DFT results

Calculations on Ag1 C2 Rb1 (space group P4/mmm, #123) with MACE-MPA-0 (machine-learned potential) yield a volume of the unit cell of 108.4 Å³ and a number of formula units Z of 1.
Calculations on C2 La1 N1 Y2 (space group P3̄m1, #164) with hybrid DFT (HSE06) yield a volume of the unit cell of 102.1 Å³ and a number of atoms in the cell of 6.
Calculations on As4 Ga5 P1 (space group Imm2, #44) with SevenNet-0 (machine-learned potential) yield a volume of the unit cell of 462.2 Å³ and a number of formula units Z of 2.
Calculations on ZnIn2S4 (space group C2/m) with DFT-PBE yield a volume of the unit cell (14 atoms) of 299.0 Å³ and a volume per atom of 21.36 Å³.
Calculations on Cu6 Si1 Sn1 (space group Pmm2, #25) with AM05 yield a volume of the unit cell (8 atoms) of 101.9 Å³ and a volume per atom of 12.74 Å³.
Calculations on As1 Ga2 P1 Se6 Te2 (space group P1, #1) with PET-OMat-S (machine-learned potential) yield a volume of the unit cell of 359.8 Å³ and a number of atoms in the cell of 12.
Calculations on Ba2 Hf1 O6 Pt1 (space group Fm3̄m, #225) with MACE-MPA-0 (machine-learned potential) yield a volume of the unit cell (40 atoms) of 565.7 Å³.
Calculations on Se2 Sr3 Te1 (space group Immm, #71) with r2SCAN+rVV10 yield a volume of the unit cell (Z = 2) of 391.2 Å³.
With DFT (r2SCAN), we obtain for Al1 Co1 Si1 (space group Pnma, #62) a volume of the unit cell of 149.8 Å³ and a number of atoms in the cell of 12.
Calculations on Ge6 Pb1 Si5 (space group C2, #5) with PET-OMAD-S (machine-learned potential) yield a volume of the unit cell of 542.0 Å³, a number of formula units Z of 2 and a volume per atom of 22.58 Å³.
Calculations on ZrSi2-type hafnium disilicide with r2SCAN+rVV10+SOC yield a volume of the unit cell (12 atoms) of 192.4 Å³.
With RPBE, we obtain for Co2 Ge2 Sr1 (space group I4/mmm, #139) a volume of the unit cell of 184.3 Å³, a number of atoms in the cell of 10 and a volume per atom of 18.43 Å³.
With PET-MAD-S 1.6+D3(BJ) (machine-learned potential), we obtain for S3 Se1 Sn2 (space group C2/m, #12) a volume of the unit cell of 570.6 Å³ and a number of formula units Z of 4.
Calculations on Ag2 In1 Mg1 (space group Fm3̄m, #225) with DFT (r2SCAN) yield a volume of the unit cell (16 atoms) of 299.0 Å³.
With PBE+D3(BJ), we obtain for Hg6PAs (space group P-6m2) a volume of the unit cell of 178.4 Å³ and a number of formula units Z of 1.
With r2SCAN+rVV10, we obtain for Nb2 O6 Y1 (space group C2/m, #12) a volume of the unit cell of 242.3 Å³ and a number of formula units Z of 2.
With SevenNet-l3i5 (machine-learned potential), we obtain for Ge1 Si1 Ti1 (space group P2/c, #13) a volume of the unit cell (Z = 4) of 180.6 Å³ and a volume per atom of 15.05 Å³.
Calculations on Cu2 Hg1 S2 Te1 (space group P3m1, #156) with PET-MAD-S 1.6 (machine-learned potential) yield a volume of the unit cell of 265.7 Å³ and a number of formula units Z of 2.
With MACE-MPA-0+D3(BJ) (machine-learned potential), we obtain for La2 Nb1 O8 Ta1 (space group Cm, #8) a volume of the unit cell (24 atoms) of 331.4 Å³.
Calculations on Ba4SrCaN2Bi2 (space group Cmmm) with AM05 yield a volume of the unit cell of 617.0 Å³, a number of atoms in the cell of 20 and a volume per atom of 30.85 Å³.
Calculations on Ag1 Ga12 Mg3 (space group P4/mmm, #123) with DFT (r2SCAN) yield a volume of the unit cell of 284.5 Å³ and a number of formula units Z of 1.
With rev-vdW-DF2, we obtain for laitakarite (Bi4Se3) (space group R-3m) a volume of the unit cell (hexagonal axes) of 644.3 Å³, a number of formula units Z of 3 and a volume per atom of 30.68 Å³.
With r2SCAN-L, we obtain for Fe6 Ga1 Si1 (space group P6̄m2, #187) a volume of the unit cell (8 atoms) of 92.95 Å³.
Calculations on Nb4 Ni4 P4 Ta1 (space group I4/m, #87) with DFT (r2SCAN) yield a volume of the unit cell (26 atoms) of 345.5 Å³.